{"formula": "Pd2Cu2AgAu2", "sg": "C2/m", "xc": "r²SCAN", "stiffness coefficient c46 [GPa]": -10.2}